When tetragonal Pt2AuCu (P4/mmm) is calculated with PET-OMat-S (machine-learned potential), the unit cell volume is 61.46 Å³ and the number of formula units Z is 1. We ran DFT (r2SCAN) on monoclinic TaTiGeSi3 (C2) and found that its cell volume (Z = 2) is 175.5 Å³. We ran AM05 on rhombohedral Y2In2GaN5 (R-3m) and found that its unit cell volume (hexagonal axes, 30 atoms) is 377.4 Å³. We ran DFT (PBE) on orthorhombic BaP2N4 (Imm2) and found that its cell volume V is 378.0 Å³ and its number of formula units Z is 4. We ran r²SCAN+rVV10 on tetragonal LuSbTe (P4/nmm) and found that its cell volume (6 atoms) is 160.3 Å³. When Ca(NH2)2 (I-42d) is calculated with DFT (r2SCAN), the cell volume (Z = 4) is 366.2 Å³. When rhombohedral Li2BaSi (R-3m) is calculated with r²SCANh, the cell volume V (hexagonal axes, 12 atoms) is 293.2 Å³ and the volume per atom is 24.43 Å³. We ran DFT (r2SCAN) on orthorhombic Ca2InPN4 (Pmn21) and found that its unit cell volume is 229.0 Å³ and its number of atoms in the cell is 16. We ran PET-OMAD-S (machine-learned potential) on GeSiN2O (Cc) and found that its volume of the conventional unit cell is 257.7 Å³ and its number of formula units Z is 4. We ran rVV10 on Sn2Hg6Se5Te3 (Pm) and found that its unit cell volume is 440.8 Å³ and its number of formula units Z is 1. We ran hybrid DFT (HSE06) on tetragonal Cu2BeGeS4 (I-42m) and found that its unit cell volume is 277.4 Å³ and its number of atoms in the cell is 16. We ran DFT (r2SCAN) on tetragonal B7NP6 (I-4m2) and found that its volume of the conventional unit cell is 302.1 Å³ and its number of formula units Z is 2.